Cd2 Mg1 S2 Se1 [Cm, no. 8] by r²SCAN-L → volume of the unit cell 307.5 Å³, number of formula units Z 2, volume per atom 25.62 Å³
Ag8 In1 [I4/mmm, no. 139] by hybrid DFT (HSE06) → volume of the unit cell 326.7 Å³, number of atoms in the cell 18
Al1 Ga2 In3 N6 [Cm, no. 8] by DFT (PBEsol) → volume of the unit cell 315.7 Å³, number of formula units Z 2
calcite-type GaBO3 by HSEsol → volume of the unit cell (hexagonal axes, 30 atoms) 251.1 Å³